## ZnTe doped to 10^16.9 cm⁻³ with copper and grown at 650 °C with the anion chemical potential a fraction 0.93 of the way from the anion-poor to the anion-rich limit
HSE (33% exact exchange) defect energies in mass action results
remark: in holes, at the solubility limit
log10 of the doping limit per cubic centimeter: 19.67

## CdTe doped to 10^17.6 cm⁻³ with arsenic and grown at 500 °C with the anion chemical potential a fraction 0.1 of the way from the anion-poor to the anion-rich limit
HSE (33% exact exchange) defect energies in mass action results
remark: in holes, at the solubility limit
log10 of the doping limit per cubic centimeter: 17.10

## WS2, doped with 10^20.27 cm⁻³ Nb, grown at 900 °C with anion share 0.4
Our DFT code (r2SCAN) results
remark: in holes, at the solubility limit
log10 of the doping limit per cubic centimeter: 20.47

## beryllium-doped GaP containing 25 mol% GaAs, with a dopant concentration of 10^18.9 cm⁻³, after growth in 10^−1 bar of hydrogen at 800 °C and anion share 0.4 followed by annealing at 475 °C
VASP (PBEsol with hybrid band edges) results
remark: in holes, at the solubility limit
log10 of the doping limit per cubic centimeter: 19.21

## WSe2 with 30% WS2, doped with 10^19.2 cm⁻³ Nb, grown at 950 °C with anion share 0.7
Our DFT code (r2SCAN) results
remark: in holes, at the solubility limit
log10 of the doping limit per cubic centimeter: 20.92

## GaAs doped to 10^18.45 cm⁻³ with beryllium and grown at 660 °C with the anion chemical potential a fraction 0.52 of the way from the anion-poor to the anion-rich limit
HSE (33% exact exchange) defect energies in mass action results
remark: in holes, at the solubility limit
log10 of the doping limit per cubic centimeter: 19.73

## SnSe doped to 10^19.95 cm⁻³ with sodium and grown at 700 °C with the anion chemical potential a fraction 1 of the way from the anion-poor to the anion-rich limit
Our DFT code (r2SCAN) results
remark: in holes, at the solubility limit
log10 of the doping limit per cubic centimeter: 20.68

## SnSe, doped with 10^20.3 cm⁻³ Ag, grown at 700 °C with anion share 1
Our DFT code (r2SCAN) results
remark: in holes, at the solubility limit
log10 of the doping limit per cubic centimeter: 20.47

## GaSb doped to 10^19.3 cm⁻³ with zinc and grown at 525 °C with the anion chemical potential a fraction 0.5 of the way from the anion-poor to the anion-rich limit
HSE (33% exact exchange) defect energies in mass action results
remark: in holes, at the solubility limit
log10 of the doping limit per cubic centimeter: 20.37

## GaAs with 20% InAs, doped with 10^19.6 cm⁻³ Be, grown at 900 °C with anion share 0.62 and 10^−1 bar of hydrogen, annealed at 725 °C
VASP (PBEsol) results
remark: in holes, at the solubility limit
log10 of the doping limit per cubic centimeter: 20.76

## germanium-doped GaAs with a dopant concentration of 10^18 cm⁻³, annealed at 350 °C after growth at 800 °C, an anion share of 0 and a hydrogen partial pressure of 10^−3.5 bar
Our DFT code (r2SCAN) results
remark: in holes, at the solubility limit
log10 of the doping limit per cubic centimeter: 20.19

## 10^19.8 cm⁻³ Ga-doped Ge–15 at.% Si grown at a temperature of 575 °C
Our DFT code (r2SCAN) results
remark: in holes, at the solubility limit
log10 of the doping limit per cubic centimeter: 20.67